We ran r2SCAN+rVV10 on Pnnm NiSb2(010) on I41/a BaWO4(001), fit 4 and found that its shortest distance across is 2.70 Å and its interface dipole is 0.324 eV.

We ran r2SCAN shifted to the HSE06 gap on SrV₂SiO₈ [P3̄, trigonal] and found that its onset of direct absorption at 1 per μm is 4.91 eV, its calculated onset above band gap is 0.19 eV, its onset of direct absorption at 10 per μm is 5.06 eV, its direct absorption at 589 nm is 0.00 per μm and its efficiency of an ideal solar cell 0.5 μm thick by direct absorption is 0.0 %.

When Pt₅Ag₄ [I4/m, tetragonal] is calculated with EAM (force field), the volume is 15.7 Å³ per atom.

We ran DFT-r2SCAN on La3CrWO6S3 [P63/m] (at 300 K) and found that its lattice thermal conductivity within one 100 nm grain (a) is 1.8 W/(m K), its lattice thermal conductivity within one 100 nm grain (b) is 1.8 W/(m K) and its lattice thermal conductivity within one 100 nm grain (c) is 4.1 W/(m K).

We ran r2SCAN, for the best-conducting or the mean polarisation on ScTa₂C₃ [Immm, orthorhombic] (remark: above a zero of ε1 at 1.54 eV that is too damped to count) and found that its energy of the lowest plasmon for the best-conducting or the mean polarisation is 18.23 eV.

When C11H7ClN4O [P-1] is calculated with r2SCAN+rVV10, the field gradient Vzz (O) is -15.1 ×10²¹ V/m², the field gradient's asymmetry (O) is 0.24, the quadrupole coupling size (O) is 9.34 MHz, the highest NQR line (O) is 2.77 MHz, the field gradient Vzz (Cl) is 34.7 ×10²¹ V/m² and the field gradient's asymmetry (Cl) is 0.18.

We ran r2SCAN+rVV10 on Sr₃Ga₂P₄ [C2/c, monoclinic] and found that its energy of formation is -1.06 eV per atom.

When ScMoGe [Pnma, orthorhombic] is calculated with DFT-r2SCAN, the absorption of a small sphere in water (400 to 700 nm) is 11 μm²/μm³ and the absorption of a small sphere in water (700 to 1350 nm) is 4.3 μm²/μm³.